DFT results

Within r²SCAN+U+rVV10, TlCdMnBr5 (C2/c) is found to have a cell volume V of 1020 Å³ and a number of formula units Z of 4.

Within r²SCAN+rVV10, MoRe2Te4 (P1) is found to have a cell volume V of 352.2 Å³, a number of atoms in the cell of 14 and a volume per atom of 25.16 Å³.

Zr3N (P6_322) was studied in GGA-PBEsol, where its cell volume V (Z = 2) equals 141.9 Å³.

Within r²SCAN, BaCaC2O6 (P2_1/m) is found to have a cell volume V of 266.8 Å³ and a number of formula units Z of 2.

TlHfTaO6 (P42nm) was studied in r²SCAN, where its cell volume V equals 231.8 Å³, its number of formula units Z equals 2 and its volume per atom equals 12.88 Å³.

SiB6 (Pm-3m) was studied in BEEF-vdW, where its cell volume V (Z = 1) equals 70.91 Å³.

Within r²SCAN-L, Ca3S2Se (Immm) is found to have a cell volume V (Z = 2) of 284.8 Å³.

Within r²SCAN, SrPdAs (Cmcm) is found to have a cell volume V (Z = 4) of 284.7 Å³.

Zr3N2 (R3m) was studied in PET-MAD-S 1.6 (machine-learned potential), where its cell volume V (hexagonal axes, Z = 3) equals 222.0 Å³.

Within r²SCAN, In2AlBSb4 (Amm2) is found to have a cell volume V (16 atoms) of 465.6 Å³.

Pt4SiSn3 (Pm) was studied in GGA-PBEsol, where its cell volume V (8 atoms) equals 145.9 Å³.

Within optPBE-vdW, Zr4AuIn3 (P4/mmm) is found to have a cell volume V (8 atoms) of 173.9 Å³ and a volume per atom of 21.74 Å³.

B2 NiMn (Pm-3m) was studied in GGA-PBE, where its cell volume V equals 25.21 Å³, its number of atoms in the cell equals 2 and its volume per atom equals 12.60 Å³.

Ni2AuSn (I4/mmm) was studied in GGA-PBEsol, where its cell volume V (16 atoms) equals 227.9 Å³.

Within GGA-PBEsol, In5P2Bi3 (I-4m2) is found to have a cell volume V (20 atoms) of 648.6 Å³.

arsenic(III) telluride (P-3m1) was studied in r²SCAN+D4, where its cell volume V (5 atoms) equals 143.7 Å³.